hexagonal Zr4C2SbS (space group P-6m2) was studied in HSE, where its unit cell volume equals 131.9 Å³, its number of atoms in the cell equals 8 and its volume per atom equals 16.48 Å³. hexagonal WN2 (tungsten dinitride) (space group P-6m2) was studied in PET-OMAD-S (machine-learned potential), where its cell volume equals 28.29 Å³ and its number of formula units Z equals 1. Within SOGGA, hexagonal Ti4ZnInC2 (space group P-6m2) is found to have a unit cell volume of 111.7 Å³, a number of formula units Z of 1 and a volume per atom of 13.96 Å³. triclinic Cu2Al2S2TeSe (space group P1) was studied in r²SCAN, where its volume of the unit cell (8 atoms) equals 169.4 Å³.